Calculated properties

| compound | symmetry | system | functional | frequency below which heat is carried (50%) [cm-1] | frequency below which heat is carried (90%) [cm-1] |
|---|---|---|---|---|---|
| La2HfO5 | Cmcm | at 600 K | r²SCAN | 54 | 197 |
| tetragonal CaZrV2O8 | #119 | at 300 K | r²SCAN | 87 | 254 |